compound & symmetry & functional & theoretical lowest direct bandgap [eV] \\
\hline
monoclinic ScSb₃Se₄Te₂ & Pm & HSE06+D3 & 1.105 \\